Calculated properties

Within LDA, solute Sb in host Ag (T = 405 °C, −0.5 GPa applied) (remark: positive pressure is hydrostatic tension) is found to have a vacancy-impurity binding energy E_B of 0.399 eV, a barrier for the solute jump into a neighboring vacancy of 0.546 eV, a hopping attempt frequency of 2.33 THz and a log₁₀[D_solute/(cm² s⁻¹)] of -14.11.
double perovskite Ca₂LuTaO₆ was studied in PBE, where its theoretical density equals 6.75 g/cm3, its decomposition energy (negative if stable) equals -5 meV per atom and its cohesive energy equals 6.67 eV/atom.
delafossite CuRhO₂ was studied in GLLB-SC, where its calculated E_g^dir equals 1.983 eV.
MnO2 [P21/c] was studied in r2SCAN, where its theoretical density equals 5.32 g/cm3, its decomposition energy (negative if stable) equals 13 meV per atom and its cohesive energy equals 4.96 eV/atom. In the lab, MnO2 (phase not stated) shows a cohesive energy of 1299.1 kJ/mol (enthalpy of atomisation at 298 K). In the lab, MnO2 (pyrolusite, P42/mnm) shows a density of 5.03 g/cm³ (298 K).